Calculated properties

PBEsol gives Co2HfSi2 [I4/mmm] a unit-cell volume (10 atoms) of 129.6 Å³ and a volume per atom of 12.96 Å³.
r2SCAN+rVV10 predicts that YRu2SiC [Cmcm, #63] has a unit-cell volume of 296.8 Å³ and a number of atoms in the cell of 20.
r2SCAN predicts that Hf3Mn2Pt [P4/mmm, #123] has a unit-cell volume (6 atoms) of 98.22 Å³.
vdW-DF-C09 predicts that AgAsCl4 [P-1] has a unit-cell volume of 135.9 Å³, a number of atoms in the cell of 6 and a volume per atom of 22.65 Å³.
PET-MAD-S 1.6 (machine-learned potential) predicts that In2GaAsSb2 [P3m1] has a unit-cell volume (Z = 1) of 184.5 Å³ and a volume per atom of 30.76 Å³.
MACE-MPA-0 (machine-learned potential) predicts that WTiSi2 [Pmc21, #26] (remark: doubtful: it relaxed to a cell whose proportions differ from the given one's by over 8%) has a unit-cell volume (Z = 2) of 113.1 Å³.
PET-OMAD-S (machine-learned potential) predicts that β-cristobalite SiO2 [I-42d, #122] has a unit-cell volume of 183.0 Å³ and a number of atoms in the cell of 12.
EAM (force field) gives ZrW6 [Fmmm, #69] a unit-cell volume of 462.1 Å³ and a number of formula units Z of 4.
r2SCAN+U gives CaLa2FeO6 [C2/m, #12] a unit-cell volume of 267.6 Å³, a number of formula units Z of 2 and a volume per atom of 13.38 Å³.
r2SCAN+rVV10 predicts that ScNiC [P42/mmc, #131] has a unit-cell volume (6 atoms) of 77.28 Å³.
PBEsol gives La2CoTiS6 [P4/mmm, #123] a unit-cell volume of 188.2 Å³ and a number of atoms in the cell of 10.
PBEsol predicts that InAlP2 [P-4m2] has a unit-cell volume (4 atoms) of 91.00 Å³.
r2SCAN gives InNbO3 [R3m, #160] a unit-cell volume (hexagonal axes, 15 atoms) of 205.8 Å³.
PBE predicts that MgBr2·2H2O [C2/m, #12] has a unit-cell volume (Z = 2) of 289.8 Å³ and a volume per atom of 16.10 Å³.
r2SCAN predicts that BaZnTi2N4 [P4/nmm] has a unit-cell volume of 223.7 Å³, a number of formula units Z of 2 and a volume per atom of 13.98 Å³.
r2SCAN+rVV10 gives C11H11NO4 [P21, #4] a unit-cell volume (Z = 2) of 493.6 Å³.
PBE predicts that TiTaAl2 [P4/mmm, #123] has a unit-cell volume (Z = 1) of 66.01 Å³ and a volume per atom of 16.50 Å³.
r2SCAN gives Y4Al2O9 [P21/c, #14] a unit-cell volume (60 atoms) of 814.8 Å³.
r2SCAN gives ZnTe [F-43m] a unit-cell volume (Z = 4) of 228.3 Å³ and a volume per atom of 28.54 Å³.
r2SCAN predicts that Y4AuAsSe2 [Imma, #74] has a unit-cell volume (32 atoms) of 794.2 Å³ and a volume per atom of 24.82 Å³.
r2SCAN predicts that Cs2TlSb [P21/m] has a unit-cell volume of 399.6 Å³ and a number of formula units Z of 2.
r2SCAN gives K2NaRhF6 [Fm-3m] a unit-cell volume of 576.5 Å³, a number of formula units Z of 4 and a volume per atom of 14.41 Å³.
r2SCAN predicts that TcAu2Tl5 [C2/m, #12] has a unit-cell volume (96 atoms) of 2410 Å³.
r2SCAN predicts that InMoO [P-3, #147] has a unit-cell volume of 1200 Å³ and a number of atoms in the cell of 72.
PBE gives L10 NiCu a unit-cell volume (2 atoms) of 22.68 Å³ and a volume per atom of 11.34 Å³.
PBEsol gives AgAuAl2 [P-1, #2] a unit-cell volume (16 atoms) of 266.7 Å³.
r2SCAN gives Ba3SrZn2As2Sb2 [Pm, #6] a unit-cell volume of 343.5 Å³ and a number of formula units Z of 1.
PBE predicts that Cr3Si-type Nb3Sb has a unit-cell volume (Z = 2) of 148.2 Å³.
PBEsol gives B1 ZrC a unit-cell volume (8 atoms) of 101.8 Å³.
r2SCAN gives M'-LuTaO4 [P2/c, #13] a unit-cell volume (Z = 2) of 142.7 Å³.
PBEsol predicts that TaRu2Ge [I4/mmm, #139] has a unit-cell volume (Z = 2) of 115.8 Å³.
r2SCAN predicts that Mg4Zn3 [P63/m, #176] has a unit-cell volume (14 atoms) of 253.5 Å³.